Q: What does r2SCAN+rVV10 shifted to the HSE06 gap give for orthorhombic Cs2AgCaBr5 (space group Cmc21, no. 36)?
A: The RI at 589 nm (along a) is 1.80, the refractive index nb at 589 nm is 1.78 and the refractive index for 589 nm light polarised parallel to the c-axis is 1.79.

Q: What does r²SCAN give for the (110) surface plane of beta-Mg2P2O7 (terminated by 2 O, with Mg beneath)?
A: The energy of the lowest unoccupied surface state below the CBM is 0.40 eV and the mean tensile surface stress (τ11 + τ22)/2 is 1.8 N/m.

Q: What does r²SCAN give for orthorhombic Ba4InTaO8 (space group Cmmm, no. 65)?
A: The electron DOS effective mass is 0.59 m_e, the 300 K effective density of conduction-band states NC is 1.1e+19 cm⁻³, the CB1–CB2 separation is 0.52 eV, the mh is 2.3 m_e, the m*_DOS,h is 2.4 m_e and the hole effective density of states (Nv) at 300 K is 9.3e+19 cm⁻³.

Task: estimate the r2SCAN+rVV10 result for orthorhombic Ag2SbSe2S (space group Cmc21, no. 36).
Answer: ε2^inter(0.5 eV) 29, ε2^inter(0.75 eV) 13, ε2^inter(1 eV) 6.5, ε2^inter(1.25 eV) 3.1, ε2^inter(1.5 eV) 1.7 and ε2^inter(2 eV) 1.2

Task: estimate the r²SCAN result for monoclinic La3Au8Ge3 (space group C2/m, no. 12).
Answer: partial DOS of La 5d states at EF per eV and La atom 0.57, partial DOS of La 4f states at EF per eV and La atom 0.095, partial DOS of Au 5d states at EF per eV and Au atom 0.089, partial DOS of Ge 4s states at EF per eV and Ge atom 0.039 and partial DOS of Ge 4p states at EF per eV and Ge atom 0.45

Task: estimate the TM result for orthorhombic LaYScGaC (space group Pmmm, no. 47) (+1.6% biaxial strain in the (001) plane).
Answer: mean density of states in a window of roughly ±0.4 eV centred on EF 0.542 states/eV per atom

Q: What does r²SCAN give for monoclinic LaCuOTe (space group P21/m, no. 11)?
A: The crystal density is 7.02 g cm⁻³ and the cohesive energy Ec is 5.32 eV per atom.

Task: estimate the r²SCAN result for orthorhombic Ba4Cu2Sc2O9 (space group Fmmm, no. 69).
Answer: F_vib including zero-point energy at 50 K 49 meV/atom, F_vib including zero-point energy at 100 K 47 meV/atom, F_vib including zero-point energy at 200 K 33 meV/atom, F_vib including zero-point energy at 298 K 10 meV/atom, F_vib including zero-point energy at 600 K -100 meV/atom and F_vib including zero-point energy at 1000 K -302 meV/atom

Task: estimate the r²SCAN result for orthorhombic K2NiP2 (space group Cmcm, no. 63).
Answer: elastic constant C11 52.9 GPa, elastic constant C12 15.6 GPa, elastic constant C13 7.7 GPa, elastic constant C22 35.3 GPa, elastic constant C23 26.7 GPa and elastic constant C33 59.5 GPa

Task: estimate the HSE06 result for the (110) surface plane of orthorhombic ZnSO4 (space group Pnma, no. 62) (O-terminated, with O and O beneath, from the bulk band edges).
Answer: surface ionisation energy 8.9 eV

Task: estimate the r2SCAN+rVV10 result for Mg3SiPN5 (space group P21).
Answer: mean atomic volume 11 A^3/atom

Task: estimate the r²SCAN result for AcFePH (space group P4/nmm).
Answer: L* (CIELAB colour) 68, CIE 1976 a* coordinate 0.00, CIE b* 5 and C* (CIELAB color) 5